Te(O0.9375S0.0625)2 in P41212, substitutionally disordered alloy by r2SCAN meta-GGA -> mixing energy 29.1 meV atom⁻¹, regular-solution interaction parameter 0.745 eV per shared site, crystallographic density Dx 5.60 g cm⁻³, deviation from Vegard's law, (V − V_Vegard)/V_Vegard 1.8 %
Sr2Mn4GaSi3 in Amm2 by HSEsol -> density of states N(E) averaged over approximately EF ± 0.2 eV 0.321 states/eV per atom, spin polarisation near the Fermi level 11.95 %, largest atomic spin magnetic moment 3.721 μ_B